First-principles data

MnSn2I6 in P-31m was studied in r²SCAN+U+rVV10, where its m*_DOS (electrons) equals 0.86 m₀, its 300 K effective density of conduction-band states N_C equals 2e+19 per cm³, its CB1–CB2 separation within the CBM spin channel equals 0.19 eV, its hole effective mass equals 0.75 m₀, its DOS effective mass m*_DOS (holes) equals 0.79 m₀ and its effective DOS N_v (T = 300 K) equals 1.8e+19 per cm³.
LiTlNpCl5 in C2/c was studied in r²SCAN+rVV10, where its m*_DOS (electrons) equals 21 m₀, its 300 K effective density of conduction-band states N_C equals 2.3e+21 per cm³, its CB1–CB2 separation within the CBM spin channel equals 0.08 eV, its hole effective mass equals 35 m₀, its DOS effective mass m*_DOS (holes) equals 16 m₀ and its effective DOS N_v (T = 300 K) equals 1.6e+21 per cm³.